NbFeCoZn (F-43m) / r2SCAN / computed bandgap 0.00 eV
Al2SnTe (I-42d) / r2SCAN+rVV10 / lattice thermal conductivity along the most conductive direction at room temperature (BTE, r2SCAN) 19.24 W/(m·K) / gain in phonon thermal conductivity at room temperature on removing isotope scattering (r2SCAN with a dispersion correction) 6.05 %
Li2MgHgN2 (R3m) / r2SCAN / computed bandgap 0.00 eV
chalcopyrite InGaP2 / r2SCAN / unsigned quadrupole coupling constant (QCC) of Ga 2.68 MHz / highest NQR transition frequency for Ga 1.34 MHz / P-site Vzz -0.37 ×10²¹ V/m² / (Vxx − Vyy)/Vzz at the P site 0.05
NpN2 (Fm-3m) / r2SCAN / distance to the convex hull 154 meV per atom / cohesive energy 5.79 eV per atom / crystal density 12.3 g cm⁻³ / ΔHf (incl. SOC) -1.226 eV per atom
MgVPt14 (P4/mmm) / r2SCAN / absolute local spin moment on V including SOC 1.02 Bohr magnetons
AlVMoO6 (P4_2nm) / r2SCAN+U and HSE06 / highest thickness-shear piezoelectric coupling K² 0.1 % / maximum clamped-film piezoelectric constant e31,f 0.23 C/m² / highest piezoelectric harvester figure of merit 0.11 GPa
KYSeS (R3m) / r2SCAN+rVV10 shifted to the HSE06 gap / index of refraction at 589 nm for light polarized perpendicular to the c-axis 2.36 / nc(589 nm) 2.22
C7H10NO5P (P-1), at 2 gigapascals / r2SCAN+D3(BJ)-ATM / computed bandgap 3.58 eV
GeSi9 (Imm2) / PBEsol / bulk modulus B0 91 GPa
BeMoF5 (C2/c) / r2SCAN+U / [101]-direction electron mass 0.57 m₀ / [10−1]-direction electron mass 36 m₀ / electron effective mass along b 47 m₀
BaAuSeF (Cmme) / r2SCAN / distance to the convex hull 0.0 meV per atom / cohesive energy 4.46 eV per atom / crystal density 7.59 g cm⁻³ / ΔHf (incl. SOC) -2.236 eV per atom
Ba2Mn2AlF11 (P32) / r2SCAN+U / number of 5p electrons per barium atom in filled states 6.0 / occupied Ba 5p band center relative to the valence band maximum -11.40 eV / number of 3d electrons per manganese atom in filled states 5.1 / occupied Mn 3d band center relative to the valence band maximum -2.25 eV / number of 3p electrons per aluminum atom in filled states 0.5 / occupied Al 3p band center relative to the valence band maximum -6.16 eV
zincblende ZnTe, Co(Zn) center, 1/27 substitution / r2SCAN / net μ_spin per cell 3 Bohr magnetons / maximum local spin moment 2.349 Bohr magnetons
Na2Cd12S15 (P1) / r2SCAN+rVV10 / crystal density 4.41 g cm⁻³ / energy relative to the most stable decomposition products 31 meV per atom / cohesive energy 2.99 eV per atom
AuGa5Te8 (C2), p-type carriers / HSE06 with spin–orbit coupling / (S²σ/τ)_max at room temperature subject to abs(S) ≥ 100 μV/K 5.6 ×10¹⁰ W/(m K² s)
C7H3F2N (P2_1/m), at 4 gigapascals / r2SCAN+D3(BJ) (remark: doubtful) / effective mass of electrons 3.98 m₀
Li18Cd11Sn9AsHS39 (P1) / DD-r2SCANH with spin-orbit coupling / DD-r²SCANH direct–fundamental gap difference Eg,dir − Eg 0.00 eV
Ti3BiTe (P21/m) / r2SCAN / volume 21.7 Å^3/atom
C26H16O2 (P2_1/c), biaxially strained by +3% in the (010) plane, cell otherwise fixed / rVV10 / effective mass of electrons 1.85 m₀
SrCaAs2 (P-62m) / r2SCAN+rVV10 / average self-force constant of Sr 84 N/m / average self-force constant of Ca 75 N/m / average self-force constant of As 97 N/m
LiGaSn7 (P-43m), start: HSE06 / G0W0 from HSE06 with spin-orbit coupling / classification margin from one-shot GW 0.37 eV / signed inversion gap at the G0W0 level (negative when bands are inverted) -0.37 eV / persistent inversion energy in the single-shot GW approximation -0.37 eV
Cu2ZrSe3 (C2/m) / r2SCAN / distance to the convex hull 0.0 meV per atom / cohesive energy 4.40 eV per atom / crystal density 5.93 g cm⁻³
Ga2S3 (R-3c) / the study of doping limits (r2SCAN+rVV10, against HSE06's band edges) / CBM energy minus n-type Fermi-level pinning energy 0.01 eV / E_pin(p-type) − E_VBM 0.50 eV
CsCuAlF6 (Pnma) / r2SCAN / rigidity modulus 15.1 GPa / E 41.2 GPa / Poisson's ratio ν 0.37 / crystal density 4.41 g cm⁻³ / bulk modulus under hydrostatic loading 49.9 GPa / universal elastic anisotropy index 14
Al4NP3 (P-4m2) / PBEsol+D3 / effective mass of electrons 0.24 m₀
P63/mmc AuSn(10-10) on F-43m CdS(110) / r2SCAN+rVV10 (remark: this method failed a lab check: work of separation) / work per unit area to separate the interface into two free surfaces 0.96 J m-2
Zn2SiO4 (I-42m), at a temperature of 300 K / r2SCAN / lattice contribution to the thermal conductivity 20 W/(m·K) / lattice thermal conductivity without isotope scattering 21 W/(m·K) / lattice thermal conductivity at a grain size of 100 nm 8.7 W/(m·K) / lattice contribution to the thermal diffusivity 8.3 mm²/s / CV 2.37 MJ/(m³ K) / heat-capacity-weighted mean anharmonic linewidth relative to frequency (%) 1.3
Ti3Pt3Al2 (P63/mcm) / r2SCAN / mean Bader charge on titanium atoms 1.41 e / mean Bader charge on platinum atoms -2.65 e / mean Bader charge on aluminum atoms 1.86 e
I4/mcm Pt3Ge (101) on Pnma Sr2Sn (100) / r2SCAN+rVV10 (remark: this method failed a lab check: work of separation) / work per unit area to separate the interface into two free surfaces 2.05 J m-2
W2TiMoTe8 (P-6m2), [11-20] axis strained uniaxially by +0.75% / r2SCAN+rVV10 (remark: without LO-TO splitting) / maximum zone-center phonon frequency (no LO-TO splitting) 298 cm^-1
Pd2AgSn (P4/mmm) / r2SCAN / lattice parameter a 3.998 angstrom / c lattice constant 8.450 angstrom